Calculated properties

Task: estimate the SCAN+rVV10 result for C10H6As4Se4 (Fmmm).
Answer: formation energy per atom 0.34 eV/atom

Q: What does r²SCAN give for SrNi2SnSb (P4/nmm)?
A: The Sr 4d projected DOS at the Fermi level (states/eV per Sr atom) is 0.40, the Ni 3d projected DOS at the Fermi level (states/eV per Ni atom) is 0.62, the Sn 5s projected DOS at the Fermi level (states/eV per Sn atom) is 0.033, the Sn 5p projected DOS at the Fermi level (states/eV per Sn atom) is 0.31, the Sb 5s projected DOS at the Fermi level (states/eV per Sb atom) is 0.024 and the Sb 5p projected DOS at the Fermi level (states/eV per Sb atom) is 0.47.

Task: estimate the r²SCAN+rVV10 with HSE06 band edges result for silicon-site phosphorus (PSi) in orthorhombic SiS2 (growth conditions giving the lowest defect formation energy).
Answer: ΔH_f (E_F = E_VBM + E_g/2) 1.14 eV

Task: estimate the r²SCAN result for GaAg2Mg3Y3 (P-62m).
Answer: real permittivity ε′ at 633 nm -7.3 and ε_2 at 633 nm 20

Q: What does r²SCAN give for AgMg2Sc (I4/mmm)?
A: The Drude plasma energy ħΩ_p is 4.04 eV, the rms Fermi velocity ⟨v_F²⟩^(1/2) is 4.89 ×10⁵ m/s, the ρ·λ is 16.0 ×10⁻¹⁶ Ω m², the lowest plasma frequency ω_p is 3.41 eV, the maximum plasma frequency is 4.32 eV and the resistivity × MFP along the best axis is 13.7 ×10⁻¹⁶ Ω m².

Q: What does r²SCAN give for ZnZr2B2 (Cmmm)?
A: The computed energy gap is 0.00 eV.

Q: What does r²SCAN give for CuPt5Rh4 (P4/mmm)?
A: The ρλ figure of merit along the worst transport axis is 10.5 ×10⁻¹⁶ Ω m² and the current spin polarization is 3 %.

Q: What does r²SCAN give for Al3IrSc6 (P2_1/m)?
A: The log-log slope of magnetic moment versus volume is 0.04 and the bulk modulus under hydrostatic loading is 82.8 GPa.

Q: What does r²SCAN give for AgNi4La (F-43m)?
A: The Curie temperature (Tc) is 227 K, the molecular-field ordering temperature is 284 K, the paramagnetic Curie–Weiss temperature is 284 K and the bandwidth of spin-wave excitations is 547 meV.

Task: estimate the r²SCAN result for Ca4Sr2Ba5 (C2/m).
Answer: Ca–Ca nearest-neighbor distance 3.93 angstrom, Ba–Ca nearest-neighbor distance 4.08 angstrom, Sr–Ca nearest-neighbor distance 4.10 angstrom and Ba–Ba nearest-neighbor distance 4.14 angstrom

Task: estimate the r²SCAN+U result for Mn2SrBaO5 (P4/mmm) (temperature: 600 K).
Answer: cubic-to-harmonic force ratio in percent at classical thermal displacements 23, four-phonon share of heat-carrying phonon scattering in per cent 10 and 100 × κ_C/(κ_P + κ_C) 9

Task: estimate the GW (G₀W₀@r²SCAN) result for Sc4SeS5 (C2/m).
Answer: computed smallest direct gap 1.51 eV, QP renormalization factor Z_VBM 0.74, Z factor at the conduction band edge 0.75, computed band gap with SOC 1.48 eV and computed minimum direct band gap with spin-orbit coupling 1.48 eV

Q: What does r²SCAN give for Bi3LaBa4O12 (Im-3m)?
A: The reflectance at a wavelength of 450 nm is 17 %, the reflectance at a wavelength of 550 nm is 18 %, the reflectance at a wavelength of 633 nm is 16 % and the reflectance at a wavelength of 650 nm is 17 %.

Task: estimate the rMS-RPBEl result for RuPdBaSi2 (I-4m2).
Answer: reflectance R at λ = 589 nm 44.28 %, refractive index at a wavelength of 589 nm 2.889, k (589 nm) 2.369, refractive index at a wavelength of 193 nm 1.748 and k (193 nm) 1.464

Task: estimate the Boltzmann equation in PET-MAD, on a structure that the potential relaxed and DFT didn't result for ordered SrAlSn0.5Ge0.5BO6 (P-3) (temperature: 300).
Answer: directionally averaged lattice contribution to the thermal conductivity at 300 K (MLFF + BTE) 4.48 W m-1 K-1, lattice thermal conductivity (LTC) along the highest-LTC direction, MLFF-based BTE, 300 K 5.47 W m-1 K-1, lowest directional lattice thermal conductivity at 300 K from the Boltzmann transport equation with a machine-learning interatomic potential 2.50 W m-1 K-1, ratio of maximum to minimum directional lattice thermal conductivity at 300 K from the Boltzmann transport equation with a machine learning interatomic potential 2.19, average isotopically pure lattice thermal conductivity at 300 K (BTE, machine-learning potential) 4.53 W m-1 K-1 and MLIP-BTE average phonon linewidth normalized by frequency at 300 K 1.74 %

Task: estimate the r²SCAN result for InZnIrCa (C2/m).
Answer: formation energy per atom -0.46 eV/atom